Simulation summary

## rocksaline MgMoN2(10-12) on a defect chalcopyrite zinc aluminum telluride (100) substrate
r²SCAN+rVV10 results
work of interfacial separation: 1.07 J m⁻²
closest atomic contact across the interface: 1.84 angstrom
interface dipole Δ: -0.925 eV

## CrFeAlB2 [Amm2]
DFT (r2SCAN) results
magnetic moment on the chromium atom: -0.42 Bohr magnetons
magnetic moment on the iron atom: 1.52 Bohr magnetons

## CuP2Se [Pbca], interstitial H (H_i)
r²SCAN+rVV10 with HSE06 band edges results
no-phonon line energy for hole trapping by the defect in charge state 0: 0.97 eV
E_rel (h⁺ capture at q = 0): 0.26 eV
⟨ħω⟩ (h⁺ capture, initial q = 0): 23 meV
lower bound on the electron–phonon coupling strength (Huang–Rhys S) for hole capture at defect charge 0: 11.2
classical barrier height Eb for nonradiative h⁺ capture at q = 0: 0.49 eV
photoluminescence peak energy for radiative recombination of a valence-band hole with the defect in charge state 0: 0.71 eV

## La2Rh4SnGe3 [P-4m2]
DFT (r2SCAN) results
remark: metallic, and in good metals electrons carry most of the heat
B/G ratio: 2.93
speed of sound (longitudinal): 4.73 km/s
transverse elastic wave velocity vt: 2.29 km/s
Debye-averaged speed of sound: 2.57 km/s
Debye temperature TD: 286 K
κph,min: 0.72 W/(m·K)

## Ir3Cu5 [P63/mmc]
DFT (r2SCAN) results
mass density: 14.51 g/cm^3
energy above the lowest-energy combination of other phases: 105 meV per atom
E_coh per atom: 5.00 eV per atom
electronic DOS g(EF): 0.72 per eV per atom

## Fr2PaCl6 [P-3m1]
r²SCAN+rVV10 results
mean Bader atomic volume of francium: 41.3 Å3
mean Bader atomic volume of protactinium: 19.4 Å3
mean Bader atomic volume of chlorine: 32.8 Å3

## Zr3PdPt2ZnGa2 [Amm2]
DFT (r2SCAN) results
ε2^inter(3 eV): 15
ε2^inter(5 eV): 11

## Na4Y3NpS8 [R-3m]
DFT (r2SCAN) results
electron band mass: 0.52 m0

## LaPuH2I4 [P-6m2]
r²SCAN+rVV10 results
magnetic moment on the plutonium atom: 4.46 Bohr magnetons

## AgGaTe2 [R3m]
r²SCAN+rVV10 results
bulk resistivity times mean free path along the axis where the product is largest: 313 ×10⁻¹⁶ Ω m²

## V(PO4)F [P-1], (011) face, outermost layer O, subsurface F and PO
r²SCAN+U results
vertical relaxation of surface oxygen (negative towards the centre of the slab): -0.73 angstrom

## Ca2As [I4/mmm]
r²SCAN+rVV10 results
average on-site harmonic force constant for calcium: 67 N/m
average on-site harmonic force constant for arsenic: 69 N/m

## BaZnGaF7 [P21/c], (10-2) face
DFT (r2SCAN) results
surface ionisation energy: 8.76 eV

## LaScTiIr2 [I-4m2]
DFT (r2SCAN) results
La-site Vzz: 4.42 ×10²¹ V/m²
asymmetry parameter η of the La EFG tensor: 0.00
magnitude of CQ(La): 22.0 MHz
highest La NQR frequency: 4.72 MHz
Sc-site Vzz: 2.93 ×10²¹ V/m²
asymmetry parameter η of the Sc EFG tensor: 0.00

## Al4PAs3 [Pmm2]
DFT (r2SCAN) results
a: 3.979 angstrom
lattice constant b: 7.959 angstrom
c-axis length: 5.618 angstrom
mass density: 3.394 g/cm^3
avg. NN distance rNN: 2.416 angstrom
shortest As–neighbor distance in the first coordination shell: 2.448 angstrom

## Cs2YbCl4 [I4/mmm], holes in the valence band
HSE06 with spin–orbit coupling results
remark: The holes are so heavy that they may hop rather than move in bands, which the calculation assumes
thermoelectric power (TEP) at room temperature with doping of 1e+18 per cubic centimetre: 810 uV/K
thermoelectric power (TEP) at room temperature with doping of 1e+19 per cubic centimetre: 612 uV/K
thermoelectric power (TEP) at room temperature with doping of 1e+20 per cubic centimetre: 414 uV/K
thermoelectric power (TEP) at room temperature with doping of 1e+21 per cubic centimetre: 220 uV/K